Simulation summary

With PBEsol+D3(BJ), we obtain for wurtzite AlAs a cell volume V (Z = 2) of 90.78 Å³.
With r2SCAN+rVV10, we obtain for tetragonal Ga1 Te2 Tl1 [I4/mcm, tetragonal] a cell volume V (16 atoms) of 492.2 Å³.
Calculations on cubic Mo1 Nb1 [Pm-3m, cubic] with PET-OMat-S (machine-learned potential) yield a cell volume (Z = 1) of 33.85 Å³.
With PBEsol, we obtain for cubic Pt7 Sb1 [Fm-3m, cubic] a unit cell volume (Z = 4) of 501.1 Å³.
With r2SCAN+D3(BJ), we obtain for monoclinic Hf1 S3 [P21/m, monoclinic] a volume of the unit cell of 161.9 Å³, a number of atoms in the cell of 8 and a volume per atom of 20.23 Å³.
Calculations on monoclinic Cl8 In2 Mn3 [C2/m, monoclinic] with r2SCAN+U+rVV10 yield a volume of the conventional unit cell of 710.8 Å³, a number of atoms in the cell of 26 and a volume per atom of 27.34 Å³.
Calculations on monoclinic Br1 F5 Pb2 Sn1 [Cm, monoclinic] with r2SCAN+rVV10 yield a unit cell volume (Z = 2) of 322.4 Å³.
Calculations on orthorhombic Au1 Pt3 [Cmmm, orthorhombic] with TM yield a volume of the conventional unit cell of 124.2 Å³, a number of formula units Z of 2 and a volume per atom of 15.52 Å³.
With r2SCAN, we obtain for NbO(AsO4) [P4/nmm] a volume of the conventional unit cell of 182.4 Å³ and a number of formula units Z of 2.
Calculations on AlB2-type ScB2 with LAK yield a volume of the conventional unit cell of 30.45 Å³, a number of formula units Z of 1 and a volume per atom of 10.15 Å³.
Calculations on monoclinic Au1 Bi4 Ni1 Sn2 [C2/m, monoclinic] with r2SCAN+rVV10 yield a cell volume of 4421 Å³, a number of atoms in the cell of 160 and a volume per atom of 27.63 Å³.
With PET-OMAD-S (machine-learned potential), we obtain for orthorhombic Ba3 Sr1 [Cmcm, orthorhombic] a conventional cell volume of 900.0 Å³, a number of formula units Z of 4 and a volume per atom of 56.25 Å³.
Calculations on A15 V3Au [Pm-3n, cubic] with r2SCAN+SOC yield a conventional cell volume (8 atoms) of 113.0 Å³.
With r2SCAN, we obtain for orthorhombic Ga2 Ge1 Mg1 N4 [Cmc21, orthorhombic] a unit cell volume of 368.6 Å³ and a number of atoms in the cell of 32.
With PBE+D3(BJ), we obtain for monoclinic S1 Se7 Ti2 W2 [Pm, monoclinic] a unit cell volume of 241.5 Å³, a number of atoms in the cell of 12 and a volume per atom of 20.12 Å³.
With r2SCAN, we obtain for NaSbF6 [Ia-3] a cell volume (64 atoms) of 869.8 Å³.
With r2SCAN, we obtain for orthorhombic Ni1 P2 Rb2 [Cmcm, orthorhombic] a unit cell volume (Z = 4) of 538.6 Å³ and a volume per atom of 26.93 Å³.
With r2SCAN, we obtain for tetragonal La1 O4 Ta1 [P4/nbm, tetragonal] a cell volume (Z = 2) of 166.9 Å³ and a volume per atom of 13.91 Å³.
With AM05, we obtain for cubic CsPbCl3 a cell volume of 181.9 Å³ and a number of formula units Z of 1.
With MS1, we obtain for monoclinic Ge2 S2 Sn1 Te2 [Cm, monoclinic] a unit cell volume of 365.8 Å³ and a number of formula units Z of 2.
Calculations on trigonal Nb1 P2 Ta1 [P3m1, trigonal] with PET-MAD-S 1.6 (machine-learned potential) yield a unit cell volume of 78.36 Å³ and a number of atoms in the cell of 4.
With PBE, we obtain for tetragonal Si2 Zr3 [P4/mbm, tetragonal] a cell volume of 187.4 Å³ and a number of formula units Z of 2.
With Tersoff (force field), we obtain for SiGe [Imm2] a cell volume V (12 atoms) of 255.3 Å³ and a volume per atom of 21.28 Å³.
Calculations on Cu2NiO4 [Fdd2] with r2SCAN+U yield a unit cell volume (56 atoms) of 571.8 Å³.